Computed values

| Formula | Symmetry | Functional | Result |
|---|---|---|---|
| In₂NP | P6̄m2, no. 187 | LDA | unit cell volume 80.27 Å³; number of formula units Z 1 |
| LiNiFeF₆ | P321, no. 150 | PBE+U | volume of the conventional unit cell (Z = 3) 302.1 Å³; volume per atom 11.19 Å³ |
| Cs₂Cu₂Cd₂Se₃S | Cm, no. 8 | PBEsol | unit cell volume 557.8 Å³; number of formula units Z 2; volume per atom 27.89 Å³ |
| MgAl₃ | P6₃/mmc, no. 194 | CHGNet 0.3.0 (machine-learned potential) | cell volume V (8 atoms) 142.4 Å³ |
| Ba₂Mg₁₇ | R3̄m, no. 166 | r2SCAN | unit-cell volume (hexagonal axes) 1517 Å³; number of formula units Z 3 |
| ScNbO4 | Cmc21 | MACE-MPA-0 (machine-learned potential) | volume of the conventional unit cell 317.5 Å³; number of atoms in the cell 24 |
| WNi₃P₅ | Pmn2₁, no. 31 | r2SCAN+rVV10 | unit cell volume (Z = 8) 949.7 Å³ |
| spinel Y₂CdS₄ | - | revTPSS | conventional cell volume 1428 Å³; number of formula units Z 8 |